Calculations on H_i in intermetallic La3Au3Bi4 in I-43d (in the growth that favours it most) with r2SCAN+rVV10 with HSE06 band edges (remark: further charges may be stable) yield a defect formation energy at the valence band maximum (q = +1) of 1.00 eV and a defect formation energy at the valence band maximum (q = -1) of 2.36 eV.

With r2SCAN with HSE06 band edges, we obtain for Fe_Zn in 8H-zinc monosulfide (site 2b at 1/3 2/3 0.12, in the growth that favours it most) a defect formation energy at the valence band maximum (q = +1) of -0.85 eV, a defect formation energy at the valence band maximum (q = 0) of 0.25 eV and a defect formation energy at the valence band maximum (q = -1) of 3.13 eV.

With r2SCAN+rVV10 with HSE06 band edges, we obtain for N on O's site in α-PbO in P4/nmm (in the growth that favours it most) (remark: further charges may be stable) a defect formation energy at the valence band maximum (q = -1) of 3.55 eV.

With r2SCAN with HSE06 band edges, we obtain for P on S's site in Al2S3 in I41/amd (site 16h at 0 0.02 0.41, in the growth that favours it most) (remark: further charges may be stable) a defect formation energy at the valence band maximum (q = 0) of 1.64 eV and a defect formation energy at the valence band maximum (q = -1) of 2.32 eV.